Computed values

When YGaO3 (R-3c) is calculated with BLYP, the unit cell volume (hexagonal axes, 30 atoms) is 357.0 Å³.

We ran r²SCAN on TaSbO₄ (P2₁/c) and found that its cell volume V is 344.9 Å³, its number of atoms in the cell is 24 and its volume per atom is 14.37 Å³.

When Fe₂CaAs₂ (I4/mmm) is calculated with r²SCAN, the unit cell volume (Z = 2) is 185.8 Å³.

When NiMgO₃ (R-3) is calculated with r²SCAN, the cell volume V (hexagonal axes, 30 atoms) is 278.5 Å³.

We ran GGA-PBEsol on LaBO₃ (Pnma) and found that its unit cell volume is 242.7 Å³ and its number of formula units Z is 4.

When Ni₄Pt₃CoSi₈ (Cm) is calculated with r2SCAN+rVV10, the unit cell volume (Z = 2) is 415.8 Å³ and the volume per atom is 12.99 Å³.

We ran r²SCAN on CuRh₅Y₆ (Cmmm) and found that its unit cell volume (Z = 2) is 481.6 Å³.

When GeO₂ (I-4) is calculated with MACE-MPA-0 (machine-learned potential), the cell volume is 429.8 Å³ and the number of formula units Z is 8.

We ran MACE-MPA-0 (machine-learned potential) on Mo₂Zr₃TiC₃ (P3m1) and found that its conventional cell volume (Z = 1) is 129.5 Å³.

We ran GGA-PBEsol on Al₃Ga₃As₂Sb₄ (P3m1) and found that its volume of the conventional unit cell (Z = 1) is 324.0 Å³ and its volume per atom is 27.00 Å³.

We ran r2SCAN+rVV10 on NiSe (P42/m) and found that its volume of the conventional unit cell (Z = 8) is 268.3 Å³ and its volume per atom is 16.77 Å³.

When Li3Pr2(BO3)3 (P21/c) is calculated with r²SCAN, the volume of the conventional unit cell (Z = 4) is 713.3 Å³.

When ZnHgSeTe (Cc) is calculated with MACE-MPA-0+D3(BJ) (machine-learned potential), the unit cell volume is 457.9 Å³ and the number of atoms in the cell is 16.

We ran r2SCAN+rVV10 on VNb₄Se₈ (P6₃/mmc) and found that its cell volume (26 atoms) is 530.7 Å³.

When TiMoSiC₃ (P3m1) is calculated with GGA-PBEsol, the cell volume (6 atoms) is 71.47 Å³.

When Sn₂Li₂Te₃ (R-3m) is calculated with r2SCAN+rVV10, the volume of the unit cell (hexagonal axes, 21 atoms) is 596.2 Å³.

When Ni₅Ti (P6/mmm) is calculated with GGA-PBE, the unit cell volume (Z = 1) is 73.92 Å³.

When Al₂GaInSb₂As₂ (Cm) is calculated with LDA, the cell volume V is 427.0 Å³, the number of atoms in the cell is 16 and the volume per atom is 26.69 Å³.

When ScBeCH (R-3m) is calculated with rev-vdW-DF2, the cell volume (hexagonal axes) is 217.9 Å³ and the number of atoms in the cell is 24.

We ran HSE on InHg₂CuSe₄ (I-4) and found that its unit-cell volume (Z = 2) is 432.8 Å³.

We ran r²SCAN on Sr2AlS3 (P-31m) and found that its volume of the conventional unit cell is 316.8 Å³, its number of atoms in the cell is 12 and its volume per atom is 26.40 Å³.

When CuIrLi₄ (I422) is calculated with GGA-PBEsol, the unit-cell volume (12 atoms) is 183.3 Å³ and the volume per atom is 15.28 Å³.

When Sn₃As₄ (R-3m) is calculated with GGA-PBEsol, the unit cell volume (hexagonal axes, Z = 3) is 492.2 Å³.

When CrS (Fm-3m) is calculated with r²SCAN, the unit-cell volume (Z = 4) is 128.9 Å³.